rhombohedral Ag1 La6 Te8 (R-3) | r2SCAN+rVV10 | saturation magnetic polarisation J_s 0.016 T | spin polarization of the density of states at the Fermi level -9 %